DFT results

B19 AuTi [#51] | PBEsol+SOC (remark: other calculations of this phase find no net moment) | magnetic moment: 0.87 μB per formula unit
Ca3Sn [#221] | DFT (r2SCAN) | net magnetic moment: 0.00 μB/formula unit
GaGe2Hf2Zn [#71] | DFT (r2SCAN) | total magnetic moment: 0.00 μB per formula unit
CrGa [Fd-3m] | DFT (r2SCAN) | magnetic moment per formula unit: 0.00 μB
LiO6Sr [#200] | DFT (PBE) | total spin moment: 3.00 μB/formula unit
BrHfI2 [#12] | DFT (r2SCAN) | total spin moment per formula unit: 0.00 μB
Cl6CsInMn [#149] | DFT (r2SCAN) | net moment: 5.00 μB/formula unit
IrO6Ru2 [#136] | DFT (PBE) | net magnetic moment: 0.00 μB per formula unit
PtSbU [#194] | DFT (PBEsol) (remark: another spin order may be lower) | magnetic moment per formula unit: 2.24 μB
Fe4AuGeC2 [P-6m2] | DFT (r2SCAN) (remark: another spin order may be lower) | magnetic moment: 6.13 μB per formula unit
Be4Ir4OsPt [#123] | DFT (r2SCAN) | total spin moment: 0.00 μB per formula unit
Al2Bi3O9Ru [#164] | hybrid DFT (HSE06) (remark: another spin order may be lower) | magnetic moment: 1.00 μB per formula unit